Computed values

1. Pd4InSn12 [Im-3]: r²SCAN field gradient's asymmetry (Sn) 0.37
2. AuCoS2 [R-3m]: r²SCAN calculated smallest direct gap 1.403 eV
3. Mg3HgSe4 [Pmn21], (100) surface, ending in MgHgSe2 over Mg2Se2 and, on the other side, ending in Mg2Se2 over MgHgSe2: r2SCAN+rVV10 mean surface energy 0.51 J/m², mean tensile surface stress averaged over directions 0.3 N/m
4. monoclinic Ga2O3, Si substituting for Ga, site 4i at 0.09 0 0.29, in the growth that favours it most: r2SCAN with HSE06 band edges formation energy with Fermi level in mid gap -1.16 eV
5. MgO [Fm-3m], F substituting for O neighboring N substituting for O: r²SCAN (remark: F_O–N_O(+4) may not be converged) metastable transition level above valence band (+4/+3) -0.80 eV
6. PaCl5 [C2/c], (20-1)-oriented surface: r2SCAN+rVV10 surface energy 0.1 J/m2
7. Ba2ZnGe2O7 [P-42_1m], n-type carriers: r2SCAN + spin-orbit coupling highest power factor over relaxation time (300 K) 2.6 ×10¹⁰ W/(m K² s), highest power factor over relaxation time (600 K) 7.1 ×10¹⁰ W/(m K² s), highest power factor over relaxation time (900 K) 13 ×10¹⁰ W/(m K² s)
8. Ag3TeS3I [R3m]: r2SCAN+rVV10 shifted to the HSE06 gap refractive index at long wavelengths 2.66, electronic permittivity 7.10, refractive index at 589 nm 3.09, birefringence at long wavelengths 0.138, birefringence at 589 nm 0.148, onset of direct absorption at 1 per μm 2.10 eV
9. AsPS3 [Ima2]: r2SCAN+rVV10 and r2SCAN electron Frohlich coupling 1.39, electron polaron binding 31 meV, electron polaron mass 1.3 m_e, hole Frohlich coupling 1.26, hole polaron binding 29 meV, hole polaron mass 1.1 m_e
10. Ca3Ag2Au [P4/mmm]: r²SCAN states at the Fermi level 0.78 per eV per atom
11. glassy 57HfO2-23TiO2-20MgO (mol%): r2SCAN+rVV10 (remark: a learned potential made the glass) harmonic heat capacity (100 K) 0.139 J/(g K), harmonic heat capacity (150 K) 0.215 J/(g K), harmonic heat capacity (200 K) 0.276 J/(g K), harmonic heat capacity (250 K) 0.322 J/(g K), harmonic heat capacity (300 K) 0.355 J/(g K), harmonic heat capacity (400 K) 0.398 J/(g K)
12. HfZrGa [Fmmm], at 300 K: r²SCAN median free path (heat carriers) 28 nm, median speed (heat carriers) 2.2 km/s, median lifetime (heat carriers) 13 ps
13. C2HN3PbS [Pbca]: r2SCAN+rVV10 electron mass (along c) 0.41 m_e, electron mass (along a) 0.46 m_e, electron mass (along b) 1.5 m_e
14. ordered Mg0.5Hg0.5S [Cm], p-type transport: r2SCAN + spin-orbit coupling highest power factor over relaxation time (300 K) 8.8 ×10¹⁰ W/(m K² s), highest power factor over relaxation time (600 K) 26 ×10¹⁰ W/(m K² s), highest power factor over relaxation time (900 K) 45 ×10¹⁰ W/(m K² s)
15. Au2IrWSe6 [P2_1]: r2SCAN+rVV10 density 8.99 g/cm³, energy above competing phases 131 meV/atom, cohesive energy 4.21 eV/atom
16. ordered ScI0.5Br1.5 [C2/m]: r2SCAN+rVV10 energy of formation -1.6 eV/atom
17. CaIrCuGe2 [I-4m2]: r²SCAN states at Fermi level with spin-orbit coupling 0.41 per eV per atom
18. RbNdTe2 [R-3m]: r2SCAN+rVV10 elastic constant (C11) 56.8 GPa, elastic constant (C12) 15.5 GPa, elastic constant (C13) 19.6 GPa, elastic constant (C33) 47.4 GPa, elastic constant (C44) 21.5 GPa, elastic constant (C14) 9.6 GPa
19. BaAs3 [C2/m], +0.8% biaxial strain in the (001) plane: PET-OMAD-S (machine-learned potential) lowest optical phonon at the zone centre (negative if imaginary) 42.19 cm⁻¹
20. BaMgO2 [P3_121]: r²SCAN (remark: signs depend on the cell's orientation) second-harmonic coefficient (d11) 2.52 pm/V
21. Rb3Cl2F [Immm]: r2SCAN+rVV10 field gradient Vzz (Cl) 0.76 ×10²¹ V/m², field gradient's asymmetry (Cl) 0.28, quadrupole coupling size (Cl) 1.49 MHz, highest NQR line (Cl) 0.757 MHz, field gradient Vzz (F) 1.09 ×10²¹ V/m², field gradient's asymmetry (F) 0.52
22. CaMg9Zn3 [C2/m]: r²SCAN colour CIELAB (L*) 92, colour CIELAB (a*) 0.00, colour CIELAB (b*) 0.00, colour CIELAB (C*) 0.00
23. SrMgAu [P-62m]: r²SCAN states at the Fermi level 0.62 per eV per atom
24. Zr2PdPtSn2 [Pm]: r²SCAN nearest neighbours (Pd–Sn) 2.74 Å, nearest neighbours (Pt–Sn) 2.75 Å, nearest neighbours (Zr–Pd) 2.75 Å, nearest neighbours (Zr–Pt) 2.75 Å